Q: What does vdW-DF3-opt2 give for CsCu2Sb (P4/nmm, #129)?
A: The magnetic moment is 0.00 μB/formula unit.

Q: What does r2SCAN+U+rVV10 give for LiCrSi2O6 (C2/c)?
A: The magnetic moment is 0.00 μB/formula unit.

Q: What does r2SCAN+U give for NaO8V4 (Cm, #8)?
A: The magnetic moment is 5.00 μB/formula unit.

Q: What does r2SCAN+rVV10 give for Mg2ZnS3 (Cc)?
A: The magnetic moment is 0.00 μB/formula unit.